Computed values

Q: What does SevenNet-l3i5+D3(BJ) (machine-learned potential) give for MgAu2F8 in C2/m?
A: The lowest ω_opt(Γ) (< 0 if imaginary) is 36.54 1/cm.

Q: What does WC give for K2NiF4-type dicalcium silicate in I4/mmm, #139?
A: The lowest ω_opt(Γ) (< 0 if imaginary) is 204.4 1/cm.

Q: What does rVV10 give for SnPbSi2Te6 in P312?
A: The lowest ω_opt(Γ) (< 0 if imaginary) is 14.31 1/cm.

Q: What does r2SCAN meta-GGA give for tetragonal Al2CaGaSi in I4mm, #107?
A: The lowest ω_opt(Γ) (< 0 if imaginary) is 106.0 1/cm.

Q: What does PET-OMAD-S (machine-learned potential) give for tetragonal Al2In2N5Y in I-4m2, #119?
A: The lowest ω_opt(Γ) (< 0 if imaginary) is 71.47 1/cm.

Q: What does HSE06 hybrid DFT give for orthorhombic GaMo in Cmcm, #63?
A: The lowest ω_opt(Γ) (< 0 if imaginary) is 16.01 1/cm.

Q: What does PET-OMat-S (machine-learned potential) give for rhombohedral Pd3Rh2 in R-3m, #166?
A: The lowest ω_opt(Γ) (< 0 if imaginary) is 53.32 1/cm.

Q: What does BEEF-vdW give for tetragonal ordered In0.75Ga0.25As in P-4m2, #115 (+1.5% biaxial (110) strain at constant perpendicular cell length)?
A: The lowest ω_opt(Γ) (< 0 if imaginary) is 42.63 1/cm.

Task: estimate the DFT (PBEsol) result for K2AcScSe4 in P2/m.
Answer: lowest ω_opt(Γ) (< 0 if imaginary) 59.20 1/cm, mean high-frequency relative permittivity 5.920 and polarization-averaged long-wavelength refractive index 2.433

Task: estimate the DFT (PBEsol) result for HfCu4Zn in F-43m.
Answer: lowest ω_opt(Γ) (< 0 if imaginary) 97.04 1/cm

Task: estimate the HSE12s result for cubic AlPtV6 in Pm-3, #200.
Answer: lowest ω_opt(Γ) (< 0 if imaginary) 149.5 1/cm

Task: estimate the DFT (PBEsol) result for monoclinic MgPZn in C2/m, #12.
Answer: lowest ω_opt(Γ) (< 0 if imaginary) 83.73 1/cm

Task: estimate the DFT (PBEsol) result for cubic antiperovskite BrK3O.
Answer: lowest ω_opt(Γ) (< 0 if imaginary) 50.35 1/cm

Q: What does PET-MAD-S 1.6+D3(BJ) (machine-learned potential) give for monoclinic CaPZn in C2/m, #12?
A: The lowest ω_opt(Γ) (< 0 if imaginary) is 110.5 1/cm.

Task: estimate the DFT (PBEsol) result for monoclinic Ba4F2O3 in C2/m, #12.
Answer: lowest ω_opt(Γ) (< 0 if imaginary) 50.37 1/cm, mean high-frequency relative permittivity 3.254, average lattice thermal conductivity at 300 K 1.331 W m⁻¹ K⁻¹, κl,avg (300 K, no isotope scattering) 1.332 W m⁻¹ K⁻¹ and polarization-averaged long-wavelength refractive index 1.804

Task: estimate the DFT (PBEsol) result for cubic NbV4Zr in F-43m, #216 (uniaxially strained by +1% along [111]).
Answer: lowest ω_opt(Γ) (< 0 if imaginary) 171.8 1/cm

Task: estimate the DFT (PBEsol) result for CaLuS2 in P4/mmm.
Answer: lowest ω_opt(Γ) (< 0 if imaginary) 111.4 1/cm, phonon-induced electrical resistivity parallel to the basal plane at 300 K 17.76 μΩ-cm, phonon-induced electrical resistivity in the c direction at 300 K 14.85 μΩ-cm, electron-phonon coupling constant λ 0.325 and mean free path of electrons at 300 K 10.30 nm

Q: What does PET-OMat-S+D3(BJ) (machine-learned potential) give for tetragonal ordered Mg0.5Hg0.5Te in P-4m2, #115 (+1% biaxial (001) strain at constant perpendicular cell length)?
A: The lowest ω_opt(Γ) (< 0 if imaginary) is 29.05 1/cm.

Task: estimate the MACE-MPA-0 (machine-learned potential) result for SrLuAgSe3 in Cmcm.
Answer: lowest ω_opt(Γ) (< 0 if imaginary) 39.32 1/cm

Q: What does MACE-MPA-0 (machine-learned potential) give for hexagonal AlCoSc3 in P63/mmc, #194?
A: The lowest ω_opt(Γ) (< 0 if imaginary) is -47.15 1/cm.

Task: estimate the DFT (PBEsol) result for trigonal ordered K0.5Na0.5ZnSb in P-3m1, #164.
Answer: lowest ω_opt(Γ) (< 0 if imaginary) 42.60 1/cm

Q: What does DFT (PBEsol) give for V2Al in I4/mmm?
A: The lowest ω_opt(Γ) (< 0 if imaginary) is 273.6 1/cm, the phonon-induced electrical resistivity parallel to the basal plane at 300 K is 20.40 μΩ-cm, the phonon-induced electrical resistivity in the c direction at 300 K is 102.2 μΩ-cm, the electron-phonon coupling constant λ is 0.409 and the mean free path of electrons at 300 K is 3.927 nm.

Q: What does PET-MAD-S 1.6 (machine-learned potential) give for HgSe in R3m?
A: The lowest ω_opt(Γ) (< 0 if imaginary) is 14.27 1/cm.

Q: What does DFT (PBEsol) give for rhombohedral ordered Sn0.4Ge0.6S0.4Se0.6 in R3m, #160 (uniaxially strained by -2.25% along [0001]) (remark: doubtful: it relaxed to a cell whose proportions differ from the given one's by over 8%)?
A: The lowest ω_opt(Γ) (< 0 if imaginary) is -52.55 1/cm.

Task: estimate the r2SCAN meta-GGA result for Au3VTe4 in P-43m.
Answer: lowest ω_opt(Γ) (< 0 if imaginary) 33.30 1/cm

Q: What does HSE06 hybrid DFT give for Cs2GeP2 in Ibam (-3.6% biaxial strain in the (100) plane)?
A: The lowest ω_opt(Γ) (< 0 if imaginary) is 37.82 1/cm.

Q: What does r2SCAN meta-GGA give for LaCuO3 in R-3c (-1.5% biaxial strain in the (10-10) plane, other dimensions held)?
A: The lowest ω_opt(Γ) (< 0 if imaginary) is 69.65 1/cm.

Q: What does SevenNet-l3i5 (machine-learned potential) give for tetragonal AsGe2LaPt in I4mm, #107 (remark: doubtful: it relaxed to a cell whose proportions differ from the given one's by over 8%)?
A: The lowest ω_opt(Γ) (< 0 if imaginary) is 25.65 1/cm.

Q: What does SevenNet-0 (machine-learned potential) give for monoclinic ordered Zr0.5Hf0.5WC2 in C2/m, #12?
A: The lowest ω_opt(Γ) (< 0 if imaginary) is 54.49 1/cm.

Task: estimate the DFT (PBEsol) result for HfGeO4 in I-4m2.
Answer: lowest ω_opt(Γ) (< 0 if imaginary) 139.8 1/cm, mean high-frequency relative permittivity 4.279, average lattice thermal conductivity at 300 K 13.17 W m⁻¹ K⁻¹, phonon thermal conductivity perpendicular to the c-axis at 300 K 14.81 W m⁻¹ K⁻¹, κl,avg (300 K, no isotope scattering) 13.25 W m⁻¹ K⁻¹ and polarization-averaged long-wavelength refractive index 2.068

Task: estimate the DFT (PBEsol) result for ScNi2InN in P4/mmm.
Answer: lowest ω_opt(Γ) (< 0 if imaginary) -78.70 1/cm

Task: estimate the DFT (PBEsol) result for tetragonal Al2InRh3 in P4/mmm, #123.
Answer: lowest ω_opt(Γ) (< 0 if imaginary) 95.42 1/cm, phonon-induced electrical resistivity parallel to the basal plane at 300 K 6.231 μΩ-cm, phonon-induced electrical resistivity in the c direction at 300 K 5.989 μΩ-cm, electron-phonon coupling constant λ 0.175 and mean free path of electrons at 300 K 34.93 nm